Simulation summary

formula	symmetry	case	theory	result
MnGeO₄(010) surface	Cmmm	terminated by O over MnGeO₂, from the bulk band edges	r²SCAN+U	surface ionization potential 7.97 eV
YbNiSn(210) surface	Pnma	no spin	r2SCAN	surface energy σ 1.14 J m⁻²
Ba₂Au₃Zn₄Ge	P-4m2	-	r2SCAN	elastic shear modulus 15.8 GPa; Young's modulus 43.9 GPa; Poisson's ratio ν 0.39; mass per unit volume 8.87 g/cm^3; bulk modulus of elasticity 64.2 GPa; elastic anisotropy (universal index) 0.76
Li2ZnSiS4	Pmn21	-	r²SCAN+U, scaled to measurement	Mn²⁺ emission energy (r2SCAN+U) 2.51 eV
TaPtSi	P2₁/m	-	HSE06	density of states within about 0.4 eV of the Fermi energy 0.242 states/eV per atom; G_H 98.19 GPa; Hill-averaged Young's modulus 255.7 GPa; ν (Hill average) 0.302; polycrystalline longitudinal elastic wave velocity v_l 4.870 km/s; S-wave velocity of the polycrystalline material 2.593 km/s
C₁₇H₂₆N₂O₉	P1	-	r²SCAN+rVV10	avg. Bader charge (C) 0.63 e; avg. Bader charge (H) 0.10 e; avg. Bader charge (O) -1.20 e; avg. Bader charge (N) -1.22 e
orthorhombic PtSi (100)/cubic Sr₃SnO (100) stack	-	-	r²SCAN+rVV10	separation work 2.53 J m⁻²; closest atomic contact across the interface 1.74 Å; CPD 2.14 eV
ZnGa₄Al₁₅	P4/mmm	-	r2SCAN	reflectivity at 450 nm 91 %; reflectivity at 550 nm 90 %; reflectivity at 633 nm 89 %; reflectivity at 650 nm 89 %
Ra₂MgF₆	I4/mmm	-	r2SCAN	atomic volume 15.8 Å^3/atom
Hf₂MnAu	P4/mmm	-	r2SCAN	avg. Bader charge (Hf) 1.19 e; avg. Bader charge (Mn) -0.84 e; avg. Bader charge (Au) -1.55 e
A15 Nb₃Te	-	-	PBEsol+DMFT	maximum long-time d-shell magnetic moment in the paramagnetic phase 0.061 Bohr magnetons; max. instantaneous d moment 1.736 Bohr magnetons
Ca2ScGaS5	Cmc21	holes	r²SCAN+SOC	peak relaxation-time-normalized power factor at 300 K 6.7 ×10¹⁰ W/(m K² s); peak relaxation-time-normalized power factor at 600 K 16 ×10¹⁰ W/(m K² s); peak relaxation-time-normalized power factor at 900 K 25 ×10¹⁰ W/(m K² s)